| Compound | Symmetry | Functional | Remark | Result |
|---|---|---|---|---|
| LiLa5Si4 | Amm2 | GGA-PBE | - | unit cell volume 556.2 Å³; number of formula units Z 2 |
| potassium plutonium bromide K6PuBr8 | R-3, No. 148 | r2SCAN+rVV10 | - | unit cell volume (hexagonal axes, Z = 3) 1556 Å³; volume per atom 34.58 Å³ |
| As2TeS2 | Pnn2, No. 34 | r²SCAN | - | unit cell volume (20 atoms) 566.0 Å³ |
| cadmium zinc selenide CdZnSe2 | R3m, No. 160 | PET-MAD-S 1.6 (machine-learned potential) | - | volume of the unit cell (hexagonal axes) 308.2 Å³; number of formula units Z 3; volume per atom 25.68 Å³ |
| La4CoIr3Ge4 | I-42m | GGA-PBEsol | - | unit cell volume (Z = 2) 503.2 Å³ |
| Sc2S2Te | I4/mmm, No. 139 | GGA-PBEsol | - | unit cell volume 224.5 Å³; number of formula units Z 2 |
| intermetallic RhPdZnAl | P4mm, No. 99 | GGA-PBEsol | - | volume of the unit cell 53.80 Å³; number of atoms in the cell 4 |
| intermetallic AuCuAl2 | P3m1, No. 156 | GGA-PBEsol | - | cell volume (4 atoms) 60.51 Å³; volume per atom 15.13 Å³ |
| RuPdAl2 | P4/mmm | r²SCAN | - | unit cell volume 54.64 Å³; number of formula units Z 1; volume per atom 13.66 Å³ |
| Pt2Pd | I4/mmm | r²SCAN | - | unit cell volume 90.80 Å³; number of atoms in the cell 6 |
| barium cadmium zinc selenide BaCd18Zn17Se36 | P-4m2, No. 115 | HSEsol | - | conventional cell volume (72 atoms) 1836 Å³ |
| lutetium indium gallium nitride LuIn2Ga2N5 | Imm2, No. 44 | GGA-PBEsol | - | unit-cell volume (20 atoms) 278.1 Å³; volume per atom 13.90 Å³ |
| AlCuAsCl | R3m, No. 160 | PBE+D3(BJ) | - | cell volume (hexagonal axes, Z = 3) 207.4 Å³; volume per atom 17.28 Å³ |
| HfTi2B6 | R-3m | r2SCAN+rVV10 | - | conventional cell volume (hexagonal axes) 242.5 Å³; number of atoms in the cell 27; volume per atom 8.980 Å³ |
| Ga2ZnSe2S2 | C2, No. 5 | r²SCAN | - | cell volume (14 atoms) 316.1 Å³; volume per atom 22.58 Å³ |
| Sc2(SO4)3 | R-3 | r²SCAN | - | unit cell volume (hexagonal axes, 102 atoms) 1494 Å³ |
| strontium copper silicide SrCu5Si2 | Immm, No. 71 | r²SCAN | - | cell volume V (Z = 2) 249.3 Å³; volume per atom 15.58 Å³ |
| yttrium scandium gallium nitride YScGaN3 | Imm2, No. 44 | BLYP | - | cell volume 152.9 Å³; number of formula units Z 2 |
| hexagonal close-packed yttrium | - | PET-OMat-S (machine-learned potential) | - | unit cell volume (2 atoms) 65.71 Å³; volume per atom 32.85 Å³ |
| strontium niobium titanium oxide Sr2NbTiO6 | P4/mmm, No. 123 | MACE-MPA-0 (machine-learned potential) | - | volume of the conventional unit cell 129.9 Å³; number of atoms in the cell 10 |
| ordered Mg0.5Zn0.5O | Pmn21, No. 31 | GGA-PBEsol | - | unit cell volume (8 atoms) 98.79 Å³ |
| ZrTi2NbN4 | R3m | SevenNet-0 (machine-learned potential) | - | volume of the conventional unit cell (hexagonal axes) 255.6 Å³; number of atoms in the cell 24 |
| magnesium platinum oxide Mg2PtO4 | Cmmm, No. 65 | GGA-PBEsol | - | cell volume V 154.8 Å³; number of atoms in the cell 14 |
| Sc3CuGa5 | P-62m | r2SCAN+D3(BJ) | - | cell volume V (Z = 1) 149.9 Å³; volume per atom 16.65 Å³ |
| wurtzite magnesium telluride | - | GGA-PBE | - | unit cell volume (Z = 2) 137.9 Å³ |
| calcium nickel indium oxide CaNiIn2O5 | C2/m, No. 12 | r2SCAN+U | - | conventional cell volume 1714 Å³; number of atoms in the cell 144 |
| lithium scandium telluride LiScTe2 | Imm2, No. 44 | r2SCAN+D3(BJ) | - | unit-cell volume 403.8 Å³; number of formula units Z 4; volume per atom 25.24 Å³ |
| MnRe5Cd2Ge4 | Cmmm | HISS | not the ground state | unit cell volume (Z = 2) 427.3 Å³ |
| intermetallic ErZr3Ru4 | Im-3m, No. 229 | r2SCAN+U | - | cell volume V 283.5 Å³; number of formula units Z 2 |
| GeC3 | P-4m2, No. 115 | GGA-PBE | - | conventional cell volume (4 atoms) 34.83 Å³ |
| hexagonal cesium tetrafluoroaluminate | P-62m, No. 189 | HSE06 | - | cell volume (Z = 3) 296.3 Å³ |
| intermetallic W6CoPtNi4 | Amm2, No. 38 | GGA-PBEsol | - | volume of the unit cell 319.1 Å³; number of atoms in the cell 24; volume per atom 13.29 Å³ |